With r2SCAN, we obtain for ScCo2Ni4 in I4/mmm a shear elastic modulus of 69.2 GPa, an elastic modulus (E) of 184 GPa, a Poisson ratio of 0.33, a D_calc of 7.82 g/cm³, a B of 176 GPa and a universal anisotropy factor AU of 0.52. With r2SCAN with spin–orbit coupling, we obtain for p-type conduction in CaIn2O4 in Cmcm a Seebeck coefficient at 300 K and a carrier concentration of 1e+18 cm⁻³ of 742 μV K⁻¹, a Seebeck coefficient at 300 K and a carrier concentration of 1e+19 cm⁻³ of 544 μV K⁻¹, a Seebeck coefficient at 300 K and a carrier concentration of 1e+20 cm⁻³ of 348 μV K⁻¹ and a Seebeck coefficient at 300 K and a carrier concentration of 1e+21 cm⁻³ of 164 μV K⁻¹. Calculations on S replacing P in AsB2P in Cm (+1.2% biaxial strain in the (10-10) plane (cubic {211}), 1 in 9 substituted) with HSE06 (remark: doubtful) yield a substitution energy of 2.32 eV. With SevenNet-0+D3(BJ) (machine-learned potential), we obtain for Al2As2InP in Pm a K0 of 71 GPa. With r2SCAN+rVV10 with HSE06 band edges, we obtain for the S self-interstitial in Bi4S3Se3 in Pmc21 (in the growth regime where the defect forms most readily) (remark: further charges may be stable) an E_form at the VBM (q = 0) of 1.06 eV, an E_form at the VBM (q = -1) of 2.85 eV and an E_form at the VBM (q = -2) of 3.76 eV. With r2SCAN+rVV10, we obtain for CsHgSe3Y in Cmcm (at 300 kelvin) a frequency below which phonons contribute 50% of κL of 32 cm⁻¹ and a frequency below which phonons contribute 90% of κL of 104 cm⁻¹. Calculations on Nb2S9 in P-1 with r2SCAN and r2SCAN+rVV10 yield an optical permittivity ε_opt of 6.49, an ionic dielectric constant of 0.72, a n of 2.55, a double refraction of 0.632, a reflectivity below the band gap of 0.190 and an optical polarizability of 38.1 Å³ per formula unit. With GAM, we obtain for BaO8SrY4 in F-43m an E_form of -2.93 eV atom⁻¹. With r2SCAN, we obtain for MgS5Zn4 in P3m1 (at 600 kelvin) a κL ∥ a (within one 100 nm grain) of 5.4 W/m-K, a lattice thermal conductivity κL of an individual 100 nm crystallite along the b axis of 5.4 W/m-K and a c-axis lattice thermal conductivity of a single 100 nm grain of 2.6 W/m-K. With r2SCAN, we obtain for a neutral La vacancy in CaCu5-type LaNi5 in P6/mmm (La-rich) an unrelaxed defect formation energy of 5.08 eV. With r2SCAN, we obtain for Na2GeTeO6 in P-31c (remark: without LO-TO splitting) a maximum zone-center phonon frequency (no LO-TO splitting) of 727 cm⁻¹. With r2SCAN+rVV10, we obtain for Bi2ScSe6Tl3 in C2/m an average partial charge on thallium by Bader partitioning of 0.56 e, an average partial charge on bismuth by Bader partitioning of 1.16 e, an average partial charge on scandium by Bader partitioning of 1.80 e and an average partial charge on selenium by Bader partitioning of -0.97 e. Calculations on Mn2RuSe4 in C2/m with HSE06 yield a calculated spin-resolved band gap (one channel) of 1.30 eV. Calculations on Cr4MoW in F-43m with r2SCAN yield a K0 of 284 GPa. Calculations on CaCu2GeS4 in I-42m with r2SCAN yield an E_form of -0.87 eV atom⁻¹. Calculations on Al replacing Hf in HfO4Zr in Pc (ordered alloy phase) with HSE06 yield a magnetic moment (q = 0) of 1 μ_B and a magnetic moment (q = -1) of 0 μ_B. With r2SCAN with HSE06 band edges, we obtain for a Pt3Ga contact on Ge(001) (remark: this method failed its lab check) a Schottky barrier Φn of 0.55 eV and a Schottky barrier Φp of 0.10 eV. Calculations on Al2Ca2O5 in Fmmm (at 300 kelvin) with r2SCAN yield an ω at 50% κph accumulation (100 nm grains) of 108 cm⁻¹ and an ω at 90% κph accumulation (100 nm grains) of 522 cm⁻¹. With the study of a defect (r2SCAN+rVV10, against HSE06's band edges), we obtain for Bi on Se's site in CuGaTeSe in I212121 an E_form (mid-gap Fermi level, growth conditions favoring the defect) of 1.29 eV. Calculations on melt-quenched amorphous HfO2-Nb2O5-Ta2O5 (24.7 mol% Nb2O5 and 8.7 mol% Ta2O5, balance HfO2) with r2SCAN+rVV10 (remark: a learned potential made the glass) yield a material density of 6.83 g/cm³. With r2SCAN shifted to the HSE06 gap, we obtain for Ag2S3Zr in Cc a n(0) of 3.02, an optical permittivity ε_opt of 9.15, an index of refraction at 589 nm of 3.61, a birefringence in the long-wavelength limit of 0.169, a Δn(589 nm) of 0.570 and an E_onset (direct absorption, α = 1/μm) of 1.73 eV. Calculations on Ba3Sn5 in Cmcm with r2SCAN yield a 44 component of the elastic stiffness tensor in Voigt notation of 17.3 GPa, a 55 component of the elastic stiffness tensor in Voigt notation of 21.3 GPa and a 66 component of the elastic stiffness tensor in Voigt notation of 18.2 GPa. With r2SCAN+rVV10, we obtain for AlBiS3 in Ama2 a 6s orbital population per Bi atom (occupied states) of 2.0, a band center ε_6s − E_VBM of occupied Bi states of -9.68 eV, a 6p orbital population per Bi atom (occupied states) of 2.1, a 3p orbital population per Al atom (occupied states) of 1.6, a 3p orbital population per S atom (occupied states) of 4.7 and a band center ε_3p − E_VBM of occupied S states of -2.35 eV. With r2SCAN+rVV10 shifted to the HSE06 gap, we obtain for Rb4BiH in Cmcm a n(0) of 2.52, an optical permittivity ε_opt of 6.34, an index of refraction at 589 nm of 2.40, a birefringence in the long-wavelength limit of 0.086, a Δn(589 nm) of 0.249 and an E_onset (direct absorption, α = 1/μm) of 1.32 eV.